Computed values

* scandium rhodium germanide (Sc4Rh7Ge6) (space group Im-3m, cubic), neutral Ge monovacancy (VGe), Ge-rich: r2SCAN unrelaxed E_form 3.23 eV, variation of the total magnetic moment 0.0 Bohr magnetons
* magnesium cadmium zinc oxide (Mg2Cd3ZnO6) (space group C2, monoclinic): PBEsol (remark: doubtful) orientationally averaged effective hole mass (harmonic average) 1.305 m_0
* Bi10O12(SeO4)3 (space group C2, monoclinic): r2SCAN powder SHG coefficient 1.08 pm/V, largest nonlinear optical coefficient d with fundamental and second harmonic polarised in the same direction 1.93 pm/V, Miller's rule coefficient Δ 0.021 pm/V
* Ba2NiCu3Si2 (space group P3m1): MACE-MPA-0 (machine-learned potential) average volume per atom 21.7 Å3/atom
* intermetallic Fe6GaCd (space group P4/mmm, tetragonal): r2SCAN calculated density 8.324 g/cm³, average nearest-neighbor distance 2.582 Å, cell length a 3.755 Å, lattice constant c 7.320 Å, ⟨d⟩ from the Cd site to its 12 NNs 2.676 Å
* intermetallic WPd2Cu (space group P4/mmm, tetragonal): r2SCAN per-atom electron population of the occupied W(5d) states 4.9, occupied W 5d band centre relative to E_F -2.93 eV, per-atom electron population of the occupied Pd(4d) states 9.2, occupied Pd 4d band centre relative to E_F -3.55 eV, per-atom electron population of the occupied Cu(3d) states 9.8, occupied Cu 3d band centre relative to E_F -2.24 eV
* C2H6N4S2 (space group C2/c, monoclinic): HSE06 calculated smallest valence-to-conduction band separation at the same k-point 4.83 eV, calculated electronic band gap E_g with SOC included 4.68 eV
* indium gallium aluminum arsenide (InGa2Al2As5) (space group Cm, monoclinic): r2SCAN (remark: doubtful) ε_∞ (isotropic average) 10.19, long-wavelength index of refraction (isotropic average) 3.193
* magnesium cadmium oxide (MgCd4O5) (space group R-3m, rhombohedral): r2SCAN average volume per atom 12.3 Å3/atom
* (I2)(AsF6) (space group C2/m, monoclinic): HSE06 calculated energy gap 1.19 eV
* ZnGaSn2 (space group R3m): r2SCAN total DOS at the Fermi energy calculated with SOC 0.30 per eV per atom
* scandium indium oxide (ScInO3) (space group R-3, rhombohedral), Ho atom occupying an In lattice site (HoIn), in the growth that favours it most: r2SCAN with HSE06 band edges defect formation energy of the 0 charge state for E_F at the valence band edge 0.18 eV
* Zr2TiN2 (space group Immm): r2SCAN magnetic moment 0.00 μB/atom
* TlBiVCl6 (space group P-31c): r2SCAN+U+rVV10 enthalpy of formation -1.29 eV/atom
* Rb4PtC2I2 (space group C2/m, monoclinic): r2SCAN+rVV10 magnetic moment 0.00 μB/atom
* M-YTaO4, Ta monovacancy (VTa), in the growth that favours it most: r2SCAN with HSE06 band edges (remark: further charges may be stable) defect formation energy of the +3 charge state for E_F at the valence band edge 2.79 eV, defect formation energy of the +2 charge state for E_F at the valence band edge 3.17 eV, defect formation energy of the +1 charge state for E_F at the valence band edge 4.38 eV, defect formation energy of the 0 charge state for E_F at the valence band edge 5.49 eV, defect formation energy of the -1 charge state for E_F at the valence band edge 7.54 eV, defect formation energy of the -2 charge state for E_F at the valence band edge 10.16 eV
* Cs2EuH4 (space group I4/mmm): r2SCAN+rVV10 effective mass of electrons 0.70 m_0
* neodymium terbium sulfide (NdTb3S6) (space group P21/m, monoclinic): r2SCAN shifted to the HSE06 gap index of refraction at 4° to the a-axis for a wavelength of 589 nm 2.66, index of refraction along b at a wavelength of 589 nm 2.69, refractive index at 589 nm nearly normal to the ab plane 2.70
* Y2InSbO7 (space group Imma, orthorhombic): r2SCAN bulk-to-shear modulus ratio 1.88, longitudinal sound velocity v_L 7.02 km/s, S-wave velocity V_S 3.92 km/s, Debye-averaged speed of sound 4.36 km/s, Debye temperature 554 K, minimal lattice thermal conductivity (k_min) 1.5 W/m·K
* intermetallic V2Fe2Au (space group P4/mbm, tetragonal): r2SCAN magnetic polarization J 0.15 T, P(E_F) -55 %
* intermetallic Sr2Al3Sn (space group R-3m, rhombohedral): OFR2 (remark: doubtful: it includes the strain energy of another functional's geometry) enthalpy of formation -0.38 eV/atom
* intermetallic SrIr (space group P63/mmc, hexagonal): r2SCAN bulk resistivity times mean free path along the axis where the product is largest 132 ×10⁻¹⁶ Ω m²
* Ba2SiSe4 (space group P21/m, monoclinic): HSE06 calculated smallest valence-to-conduction band separation at the same k-point 3.26 eV, calculated electronic band gap E_g with SOC included 3.21 eV
* intermetallic MoRh6Pt (space group P4/mmm, tetragonal): r2SCAN reflectivity for light of wavelength 450 nm 73 %, reflectivity for light of wavelength 550 nm 75 %, reflectivity for light of wavelength 633 nm 75 %, reflectivity for light of wavelength 650 nm 75 %
* nickel tungsten arsenide (NiWAs2) (space group P63/mmc, hexagonal), on the lattice of NiWP2: PBEsol calculated energy gap 0.00 eV
* rhodium selenide (Rh2Se) (space group Cmcm, orthorhombic): r2SCAN+rVV10 per-atom electron population of the occupied Rh(4d) states 8.1, occupied Rh 4d band centre relative to E_F -2.91 eV, per-atom electron population of the occupied Se(4p) states 4.1, occupied Se 4p band centre relative to E_F -4.49 eV
* β-Ga2O3 (space group C2/m), C on O's site next to interstitial Ga: HSE06 metastable (5+/4+) charge transition level above the VBM 1.88 eV, metastable (5+/4+) charge transition level below the CBM 2.30 eV, metastable (4+/3+) charge transition level above the VBM 1.31 eV, metastable (4+/3+) charge transition level below the CBM 2.88 eV, metastable (3+/2+) charge transition level above the VBM 2.18 eV, metastable (3+/2+) charge transition level below the CBM 2.01 eV
* barium copper phosphide (BaCu2P2) (space group P4/nmm, tetragonal): PBEsol+D3(BJ) (remark: doubtful: it includes the strain energy of another functional's geometry) enthalpy of formation -0.56 eV/atom
* intermetallic CoPt3Ni4 (space group P4/mmm, tetragonal): PBEsol+DMFT largest lasting magnetic moment of any d shell in the paramagnetic regime 1.578 Bohr magnetons, highest instantaneous on-site magnetic moment of the d electrons 1.872 Bohr magnetons
* CsCl-type FeSi, positive charge carriers (holes): r2SCAN + SOC (remark: The undoped crystal's own electrons and holes change the coefficient by 10 μV/K or more up to 10²¹ per cm³ at 300 K, up to 10²¹ at 600 K and up to 10²¹ at 900 K, and the second set's often at heavier doping and lower temperature too. Those values hang on the overlap, and on giving electrons and holes the same relaxation time) S (900 K, doping 1e+18 cm⁻³) 22 μV K⁻¹, S (900 K, doping 1e+19 cm⁻³) 22 μV K⁻¹, S (900 K, doping 1e+20 cm⁻³) 24 μV K⁻¹, S (900 K, doping 1e+21 cm⁻³) 33 μV K⁻¹
* gadolinium zinc germanide (Gd2Zn6Ge3) (space group P-62m, hexagonal): r2SCAN average QTAIM charge of Gd 1.51 e, average QTAIM charge of Zn 0.02 e, average QTAIM charge of Ge -1.06 e
* intermetallic ScHfAu2 (space group P4/mmm, tetragonal): r2SCAN wavelength of the reflectance dip 390 nm, reflectance R(λ_dip) 29 %